With r²SCAN+rVV10 with HSE06 band edges, we obtain for F on S's site in NbS4 (C2/c) (site 8f at 0.23 0.31 0.76) (remark: further charges may be stable) a (0/-1) thermodynamic transition level above the valence band edge of 0.49 eV and a (0/-1) thermodynamic transition level below the conduction band edge of 1.11 eV.
With DFT-r2SCAN, we obtain for monoclinic Ba$_2$LaTaO$_6$ (C2/m, no. 12) a Δa/a (%) per 1% ΔV/V of 0.34, a relative change in lattice constant b (%) for a volume expansion of 1% of 0.38 and a percent expansion of the c axis for 1% volume expansion of 0.25.
When HfF4 (C2/c) is measured, the density is 7.1 g/cm³. With DFT-r2SCAN, we obtain for alpha-HfF$_4$ a G of 63.8 GPa, an elastic modulus of 161 GPa, a Poisson ratio of 0.26, a crystal density of 7.11 g/cm3, a bulk modulus under hydrostatic loading of 114 GPa and a universal elastic anisotropy (A$_U$) of 2.9.
With DFT-r2SCAN, we obtain for tetragonal ZrCo$_2$Pt (P4/mmm, no. 123) a bare intraband plasma frequency ħω_p of 4.02 eV, a minimum unscreened plasma energy over polarizations of 3.78 eV, a lowest plasmon excitation energy of 8.87 eV, a solar absorptance at zero transmittance of 44 %, a light transmittance τ$_v$ of a 10 nm layer of 11 % and a width of the energy range where the principal components of Re ε differ in sign of 0.00 eV.
With DFT-r2SCAN, we obtain for the (110) surface of Li2CaBr4 (C2/m) (4.0 Å film) an E$_{vac}$ − E$_{CBM}$ of 2.29 eV.
With r²SCAN+D3(BJ), we obtain for triclinic Sb$_4$SeO$_7$ (P-1, no. 2) (remark: doubtful: the gap is so narrow that the bands may be inverted) a hole effective mass (harmonic mean over directions) of 0.908 m0.
With r²SCAN+rVV10, we obtain for trigonal GaAlTeS (P3m1, no. 156) a K$_0$ of 29 GPa.
With DFT-r2SCAN, we obtain for RhAsS (Pca21) a zz component of the Rh electric-field-gradient tensor in its principal axis system of -3.40 ×10²¹ V/m², an asymmetry parameter of the electric field gradient at Rh of 0.12, a zz component of the As electric-field-gradient tensor in its principal axis system of 24.5 ×10²¹ V/m², an asymmetry parameter of the electric field gradient at As of 0.04, a magnitude of the As quadrupole coupling constant of 184 MHz and a highest NQR transition frequency for As of 92.0 MHz.